{"compound": "silver zinc tin sulfide (Ag2ZnSnS4)", "space_group": "I-42m", "system": "neutral Sn monovacancy, in the tin-rich limit", "method": "r2SCAN", "unrelaxed formation energy [eV]": 5.92}
{"compound": "M-Ta3LiO8", "system": "neutral Ta monovacancy, 8f site at (0.24, 0.09, 0.75), Ta-rich conditions", "method": "r2SCAN", "unrelaxed formation energy [eV]": 19.83, "change of net moment [μB]": 1}
{"compound": "Zr4ScN5", "space_group": "I4/m", "system": "neutral N monovacancy, 8h site at (0.1, 0.7, 0), N-rich conditions", "method": "r2SCAN", "unrelaxed formation energy [eV]": 3.97, "change of net moment [μB]": 0.0}
{"compound": "Au2Nb3", "space_group": "I4/mmm", "system": "neutral Au monovacancy, in the gold-rich limit", "method": "r2SCAN", "unrelaxed formation energy [eV]": 1.99, "change of net moment [μB]": 0.0}
{"compound": "Bi2Ba2O7", "space_group": "Imma", "system": "neutral O monovacancy, 8h site at (0, 0.09, 0.29), O-rich conditions", "method": "r2SCAN", "unrelaxed formation energy [eV]": 1.62, "change of net moment [μB]": 0.0}
{"compound": "Nb5Sr5O17", "space_group": "Pnnm", "system": "neutral O monovacancy, at (0.29, 0.29, 0), Wyckoff 4g, in the O-rich regime", "method": "r2SCAN", "unrelaxed formation energy [eV]": 6.86, "change of net moment [μB]": 0.0}
{"compound": "Ta7BiO19", "space_group": "P-6c2", "system": "neutral O monovacancy, oxygen-rich environment, 4h position, fractional coordinates 1/3, 2/3, 0.17", "method": "r2SCAN", "unrelaxed formation energy [eV]": 5.61, "change of net moment [μB]": 0.0}
{"compound": "calcium azide (Ca(N3)2)", "space_group": "Fddd", "system": "neutral N monovacancy, 32h site at (0.03, 0.31, 1.0), N-rich conditions", "method": "r2SCAN", "unrelaxed formation energy [eV]": 0.88, "change of net moment [μB]": 1}